Calculated properties

According to DFT (PBEsol), MgSnBr6 [R-3] has a lowest optical phonon at the zone centre (negative if imaginary) of 47.37 cm⁻¹.
According to DFT (LDA), VTl2F4 [I4/mmm, tetragonal] (remark: doubtful: it includes the strain energy of another functional's geometry) has a formation energy of -2.14 eV per atom.
According to DFT (r2SCAN), Y8ZnSe4S3 [R-3m, rhombohedral] has a plasma frequency of 3.42 eV, a rms Fermi velocity of 4.71 ×10⁵ m/s, a resistivity times mean free path of 21.7 ×10⁻¹⁶ Ω m², a lowest plasma frequency of 2.92 eV, a highest plasma frequency of 3.65 eV and a resistivity times mean free path along best axis of 19.1 ×10⁻¹⁶ Ω m².
At the DFT (r2SCAN) level, Nb4AuC2S [P-6m2] shows a bulk modulus of 203 GPa.
According to DFT (r2SCAN), Ta6MnAl6 [R-3m, rhombohedral] has a volume of 15.9 Å³ per atom.
At the DFT (r2SCAN) level, Ti4Mo2Si5 [Ibam, orthorhombic] shows a formation energy of -0.72 eV per atom.
At the hybrid DFT (HSE06) level, an O vacancy defect in Sr6YAl(BO3)6 [R-3, rhombohedral] (site 18f at 0.01 0.26 0.2) shows a transition level above valence band (+2/0) of 3.87 eV, a transition level below conduction band (+2/0) of 2.95 eV, a transition level above valence band (0/-1) of 6.03 eV, a transition level below conduction band (0/-1) of 0.79 eV, a transition level above valence band (-1/-2) of 6.35 eV and a transition level below conduction band (-1/-2) of 0.47 eV.
According to r2SCAN+rVV10, CuAlTe2(001) covered by AlSb(100), coincidence cell 4 has a shortest distance across of 2.52 Å.
At the r2SCAN with HSE06 band edges level, an interstitial H atom in stillwellite-type lanthanum borogermanate [P3_1, trigonal] (in the growth that favours it most) (remark: further charges may be stable) shows a formation energy with Fermi level in mid gap of 1.30 eV.
According to r2SCAN with the coupling to phonons, Tm3S4 [Cmmm, orthorhombic] has a Sommerfeld coefficient γ in r2SCAN of 4.38 mJ/(mol K²).
At the r2SCAN with hybrid band edges level, an amorphous NdO1.09N0.27/GaN stack (remark: a learned potential made the glass; 4f levels left out) shows a hole barrier of -0.693 eV.
At the DFT (r2SCAN) level, MgHf3C [Pm-3m, cubic] shows a phonon-limited resistivity at 300 K of 28.1 μΩ cm.